Simulation summary

Task: estimate the DFT (LDA) result for Al<sub>2</sub>Fe<sub>3</sub>O<sub>12</sub>Si<sub>3</sub> [Ia-3d].
Answer: E<sub>form</sub> -2.48 eV/atom
When Al2Fe3O12Si3 (Ia-3d) is measured, the formation enthalpy is -5265.5 kJ/mol (almandine, 298.15 K).

Q: What does DFT (r2SCAN) give for a (130) slab of Bi<sub>2</sub>CuKS<sub>4</sub> [Cmc2<sub>1</sub>] (terminated by Cu over K)?
A: The isotropic surface stress f (tensile positive) is 0.1 N/m.

Task: estimate the DFT (r2SCAN) result for AsBaO<sub>6</sub>Te [P312] (remark: has imaginary modes; without LO-TO splitting).
Answer: highest-frequency Γ mode without LO–TO splitting 651 cm^-1

Q: What does r2SCAN+rVV10 give for C13H9IN2O6 [P-1]?
A: The ΔE<sub>hull</sub> is 330 meV/atom, the E<sub>coh</sub> is 5.10 eV/atom, the volumetric mass density is 2.12 g cm⁻³ and the formation energy with SOC is -0.278 eV/atom.

Q: What does r2SCAN shifted to the HSE06 gap give for Li<sub>2</sub>MnS<sub>2</sub> [Ibam]?
A: The refractive index n (λ → ∞) is 2.17, the high-frequency dielectric constant is 4.69, the 589 nm refractive index is 2.26, the birefringence in the long-wavelength limit is 0.205, the optical birefringence at 589 nm is 0.246 and the Abbe's number is 16.

Task: estimate the r2SCAN+U result for Ca<sub>2</sub>NiO<sub>4</sub> [I4/mmm].
Answer: 3d-projected local density of states at the Fermi level per eV per calcium atom 0.041, 3d-projected local density of states at the Fermi level per eV per nickel atom 0.13 and 2p-projected local density of states at the Fermi level per eV per oxygen atom 0.75

Q: What does DFT (r2SCAN) give for As<sub>2</sub>SbSc<sub>6</sub>Te<sub>3</sub> [C2/m]?
A: The interband imaginary permittivity ε″ at 0.5 eV is 36, the interband imaginary permittivity ε″ at 0.75 eV is 7.8, the interband imaginary permittivity ε″ at 1 eV is 6.0, the interband imaginary permittivity ε″ at 1.25 eV is 8.5, the interband imaginary permittivity ε″ at 1.5 eV is 9.1 and the interband imaginary permittivity ε″ at 2 eV is 8.4.

Q: What does r2SCAN+rVV10 give for orthorhombic Ag<sub>2</sub>GeO<sub>3</sub>(001) covered by fluorite CaF<sub>2</sub>(110)?
A: The work of interfacial separation is 0.850 J m-2, the shortest interatomic distance across the interface is 2.22 Å and the interface dipole is -1.20 eV.

Task: estimate the optB88-vdW result for Cu<sub>2</sub>Ta [I4/mmm].
Answer: E<sub>form</sub> 0.10 eV/atom

Q: What does DFT (r2SCAN) give for K2ReF8 [Pnma]?
A: The m<sub>h</sub>* along b is 9.6 m_e.

Task: estimate the r2SCAN with HSE06's shift result for glassy 67.5SiO<sub>2</sub>·10.7K<sub>2</sub>O·7.7Al<sub>2</sub>O<sub>3</sub>·14.2GeO<sub>2</sub> (remark: a learned potential made the glass).
Answer: computed optical band gap (Tauc) 5.82 eV and n (λ = 633 nm) 1.481

Q: What does DFT-PBEsol give for platinum replacing silver (Pt<sub>Ag</sub>) in Ag<sub>2</sub>Ba<sub>3</sub>Mg [P4/mmm] (1 of 8 replaced)?
A: The density of states N(E) averaged over approximately E<sub>F</sub> ± 0.4 eV is 0.856 states/eV per atom.